Simulation summary

[PBEsol+SOC] Co2Pt in Fd-3m, up-up-down-down spin configuration: magnetic moment = 0.00 μ_B/atom
[HSE06] elemental silicon, Co_i migration, net charge 0, unpaired electrons: 1: ΔEm for three-dimensional migration = 0.17 eV
[RPBE] schafarzikite (FeSb2O4) (remark: in its own antiferromagnetic order): magnetic moment = 0.00 μ_B/atom
[r2SCAN] Ga4Pd2Y in Pnma: distance between the nearest palladium and gallium atoms = 2.52 Å, distance between the nearest yttrium and gallium atoms = 2.98 Å
[r2SCAN] TiPtPdAu in I-4m2, (100) surface, 5.9 Å film: density of electronic states g(E) within roughly 0.2 eV on either side of the Fermi level = 0.810 states/eV per atom
[r2SCAN] SnCoSc in P-62m: distance between the nearest cobalt and tin atoms = 2.64 Å, distance between the nearest scandium and cobalt atoms = 2.82 Å
[r2SCAN] HfSc2P in Cmcm: principal component of the electric field gradient at the scandium site = 0.67 ×10²¹ V/m², electric field gradient asymmetry η at the scandium nucleus = 0.50, abs(CQ) for Sc = 3.55 MHz, highest Sc NQR frequency = 0.741 MHz, principal component of the electric field gradient at the hafnium site = -20.2 ×10²¹ V/m², electric field gradient asymmetry η at the hafnium nucleus = 0.38
[r²SCAN+rVV10] CsAlP2Se3S4 in C2: 3p-projected electron count per S site in the occupied bands = 4.6, DOS-weighted average of E − E_VBM over occupied S 3p states = -2.42 eV
[r²SCAN + SOC] HgCd4S5 in R3m (remark: The undoped crystal's own electrons and holes change the coefficient by 10 μV/K or more up to 10¹⁸ per cm³ at 900 K, and the second set's often at heavier doping and lower temperature too. Those values hang on the gap, and on giving electrons and holes the same relaxation time. r2SCAN usually makes a gap too narrow. HSE06 gives these bands a gap of 1.54 eV): intrinsic conductivity per unit relaxation time (σ/τ) at T = 600 K = 0.00053 ×10¹⁸ per Ω m s, intrinsic conductivity per unit relaxation time (σ/τ) at T = 900 K = 0.019 ×10¹⁸ per Ω m s
[r2SCAN] Ga2Pd2Y in I4/mmm: imaginary part of the interband dielectric function at 0.5 eV = 94, imaginary part of the interband dielectric function at 0.75 eV = 55, imaginary part of the interband dielectric function at 1 eV = 36, imaginary part of the interband dielectric function at 1.25 eV = 21, imaginary part of the interband dielectric function at 1.5 eV = 14, imaginary part of the interband dielectric function at 2 eV = 7.3
[r²SCAN+D4] Zr2PTe2 in R-3m: exfoliation energy (E_exf) = 17.21 meV Å⁻²
[LDA] Ga5N4As in I-4m2, lattice fixed to that of Al5N4As: density of electronic states g(E) within roughly 0.2 eV on either side of the Fermi level = 0.077 states/eV per atom